[DFT (r2SCAN)] In₂Rh₂Ca (space group No. 127): permittivity at 633 nm (ε1) = -2.8, permittivity at 633 nm (ε2) = 15
[PBEsol+DMFT] CoMn₂Cr (space group No. 225): largest lasting moment of a d shell in the paramagnet = 3.372 μB, largest instantaneous moment of a d shell = 3.601 μB
[DFT-PBEsol] Sc₄Y₂P₂As₃Sb (space group No. 8): density of states within about 0.4 eV of the Fermi level = 0.161 states/eV per atom, shear modulus (Hill average) = 52.63 GPa, Young's modulus (Hill average) = 131.3 GPa, highest zone-centre vibration of the computed cell = 305.9 cm⁻¹, energy of mixing from Sc6P2As3Sb and Y6P2As3Sb in the C2/m structure = 26.98 meV/atom, Poisson's ratio (Hill average) = 0.248
[HISS] Au₂BrI (space group No. 101), two-dimensional structure, thickness of 4 layers (remark: doubtful): surface ionization energy = 4.07 eV
[r²SCAN+rVV10] Si2Se (space group Cmcm), orbitals: Se Si: theoretical band gap of a free layer = 0.25 eV
[DFT (r2SCAN)] glassy W-Zn-Al (29 at.% Zn and 22 at.% Al, balance W) (remark: a learned potential made the glass; some cells are partly ordered): Kubo-Greenwood resistivity at 300 K = 199 μΩ cm
[DFT (r2SCAN)] zinc metagermanate (ZnGeO₃) (space group No. 15): vibrational free energy (50 K) = 70 meV/atom, vibrational free energy (100 K) = 68 meV/atom, vibrational free energy (200 K) = 59 meV/atom, vibrational free energy (298 K) = 43 meV/atom, vibrational free energy (600 K) = -43 meV/atom, vibrational free energy (1000 K) = -211 meV/atom
[DFT (r2SCAN)] Al₆MnTa₆ (space group No. 166): bulk modulus = 173 GPa
[DFT (r2SCAN)] ZnPdCaSi₂ (space group No. 119): electron phonon coupling lambda = 0.26, three lowest branches share of lambda = 32 %, superconducting temperature = 0.00 K, superconducting temperature anisotropic = 0.00 K, Sommerfeld coefficient with phonon enhancement = 3.9 mJ/(K² mol of formula units), states of both spins at Fermi level = 0.26 per eV per atom
[DFT (LDA)] AlIn₄Sb₅ (space group No. 119) (remark: without LO-TO splitting): top optical phonon = 310 cm⁻¹
[DFT (r2SCAN)] Cu2V2O7 (space group Fdd2), (010) surface, 15.2 Å film (remark: not the ground state): surface electron affinity = 6.22 eV
[DFT-PBEsol] NaGeAs (space group No. 156): lowest optical phonon at the zone centre (negative if imaginary) = 92.19 cm⁻¹